DFT results

SrGa$_{2}$Te$_{4}$ in Cccm, no. 66, conduction-band electrons by r²SCAN with spin–orbit coupling (remark: The undoped crystal's own electrons and holes change the coefficient by 10 μV/K or more up to 10¹⁸ per cm³ at 600 K and up to 10¹⁹ at 900 K, and the second set's often at heavier doping and lower temperature too. Those values hang on the gap, and on giving electrons and holes the same relaxation time. r2SCAN usually makes a gap too narrow. HSE06 gives these bands a gap of 0.85 eV) → thermopower at 900 K for a doping level of 1e+18 cm⁻³ -227 μV/K, thermopower at 900 K for a doping level of 1e+19 cm⁻³ -250 μV/K, thermopower at 900 K for a doping level of 1e+20 cm⁻³ -100 μV/K
CsIn2ZrCl8 in P-1 by r²SCAN+rVV10 → average Cs Bader charge 0.89 e, average In Bader charge 1.03 e, average Zr Bader charge 2.42 e, average Cl Bader charge -0.67 e
NbO(AsO4) in P4/n, interstitial H, in the growth that favours it most by r²SCAN with HSE06 band edges → defect formation energy of the +1 charge state for E$_{F}$ at the valence band edge -2.55 eV, defect formation energy of the -1 charge state for E$_{F}$ at the valence band edge 5.03 eV
YSc$_{2}$InN$_{4}$ in Cmmm, no. 65 by PBEsol (remark: without LO-TO splitting) → highest-frequency Γ mode without LO–TO splitting 623 cm-1
Ta$_{3}$WB$_{4}$ in Pm, no. 6 by r²SCAN → density of states at the Fermi level 0.25 per eV per atom
SrCa$_{3}$Ni in Pmn2$_{1}$, no. 31 by r²SCAN+rVV10 → abs(C$_{Q}$) for Ni 5.22 MHz, position of the highest-frequency peak in the nickel NQR spectrum 2.71 MHz
Sr$_{2}$MnPd$_{4}$Ge$_{3}$ in P$\bar{4}$m2, no. 115 by r²SCAN → Ge 4p orbital occupancy per atom 3.2, Ge 4p-band center vs. E$_{F}$ (occupied states) -2.96 eV
La3GeS6 in Cmc21 by r²SCAN+rVV10 → Bader volume averaged over La sites 21.3 Å^3, Bader volume averaged over Ge sites 17.5 Å^3, Bader volume averaged over S sites 30.4 Å^3
W$_{3}$NP in I4/mcm, no. 140 by PBEsol → frequency of the lowest Γ-point optical mode (negative values denote imaginary frequencies) -78.80 cm-1
HgCrPoO$_{6}$ in C2/c, no. 15 by r²SCAN (remark: One compound that might be among its lowest competing phases, Hg3CrPo2O8 (structure by analogy, space group P2_1/c, with 56 atoms in its primitive cell), went uncalculated, so the energy above the hull may be too low) → E$_{hull}$ 153 meV atom⁻¹
K2NiAs2 in Cmcm by HSE06 → calculated band-gap energy 1.40 eV
NiCo$_{2}$SiO$_{4}$ in Cm, no. 8, temperature: 300 K by r²SCAN+U → lattice contribution to the thermal conductivity along a within one grain of size 100 nm 4.5 W/m·K, lattice thermal conductivity along the b axis within a single 100 nm grain 7.1 W/m·K, lattice thermal conductivity along the c axis within a single 100 nm grain 4.4 W/m·K
Y$_{2}$MgZn$_{4}$Ga$_{3}$ in P$\bar{4}$m2, no. 115 by r²SCAN → Y 4d orbital occupancy per atom 2.4, Y 4d-band center vs. E$_{F}$ (occupied states) -2.10 eV, Zn 3d orbital occupancy per atom 9.9, Zn 3d-band center vs. E$_{F}$ (occupied states) -7.61 eV, Ga 4s orbital occupancy per atom 1.4, Ga 4s-band center vs. E$_{F}$ (occupied states) -6.79 eV
CrSbS$_{3}$ (chromium antimony trisulfide) in Pnma, no. 62, temperature: 300 K by r²SCAN+rVV10 → lattice thermal conductivity κ$_{L}$ 4.0 W/m·K, phonon thermal conductivity of the isotopically pure crystal 4.1 W/m·K, lattice thermal conductivity at a grain size of 100 nm 2.9 W/m·K, thermal diffusivity due to phonons 2.2 mm²/s, constant-volume volumetric heat capacity ρc_v 1.83 MJ/(m³ K), anharmonic phonon line width in % of frequency (heat-capacity-weighted average) 1.7
Sc3CoIn3Ge2 in P-62m by PBEsol → B$_{0}$ 96 GPa
SrEr$_{2}$S$_{4}$ in Pnma, no. 62 by HSE06 (remark: 4f levels left out) → calculated band-gap energy 2.72 eV [experimental value: band gap 3.54 eV (orthorhombic)]
Y$_{3}$Co$_{4}$B$_{4}$C$_{3}$ in I4/mmm, no. 139 by r²SCAN → shear modulus μ 89.1 GPa, Young's modulus 228 GPa, Poisson ratio 0.28, ρ 6.00 g/cm³, bulk modulus of elasticity 171 GPa, universal anisotropy index A^U 0.42
orthorhombic gadolinium pyrosilicate in Pnma, no. 62 by r²SCAN shifted to the HSE06 gap → direct absorption edge (α = 1 μm⁻¹) 7.00 eV, calculated E$_{onset}$ − E$_{g}$ 0.13 eV, direct absorption edge (α = 10 μm⁻¹) 7.66 eV, coefficient of direct absorption for 589 nm light 0.00 per μm, ideal PCE at 0.5 μm absorber thickness (direct transitions only) 0.0 %
V$_{4}$WCr$_{5}$ in P4/mmm, no. 123 by r²SCAN → volume scaling exponent of the magnetic moment 5.24, bulk modulus of elasticity 161 GPa
Ag2HgSiTe4 in I-42m, holes by HSE06 with spin–orbit coupling → thermopower at 600 K for a doping level of 1e+18 cm⁻³ 504 μV/K, thermopower at 600 K for a doping level of 1e+19 cm⁻³ 344 μV/K, thermopower at 600 K for a doping level of 1e+20 cm⁻³ 174 μV/K, thermopower at 600 K for a doping level of 1e+21 cm⁻³ 79 μV/K
BaCu$_{4}$O$_{4}$ in P4/nbm, no. 125 by r²SCAN+U → Ba-5d N(E$_{F}$) per eV per Ba atom 0.030, Cu-3d N(E$_{F}$) per eV per Cu atom 0.30, O-2p N(E$_{F}$) per eV per O atom 0.38
YBiSnO$_{6}$ in P$\bar{3}$1c, no. 163 by r²SCAN+rVV10 → cell volume per atom 13.6 Å3/atom
La$_{2}$Ni$_{3}$Ge in P$\bar{6}$m2, no. 187 by LDA → heat of formation -0.51 eV atom⁻¹
wurtzite-derived Mg$_{2}$PN$_{3}$, As substitutional on P, 8.33% As doping by HSE06 → unit-cell parameter a 9.732 Å, length of lattice vector b 5.654 Å, c 4.732 Å, average of the 4 shortest interatomic distances from the doping site 1.773 Å, relative variation of the volume per atom 0.966 %